Calculated properties

Formula, Space group, Functional, "μh (⊥ c, 300 K) [cm²/(V s)]", Hole mobility along the c axis at room temperature [cm²/(V s)], Mean in-plane hole mobility at room temperature (plane of strain) [cm²/(V s)], out-of-plane hole mobility at room temperature (normal to the strain plane) [cm²/(V s)]
GeC, P-6m2, PBEsol on HSE06 bands + SOC, 332.7, 6.672, 332.7, 6.672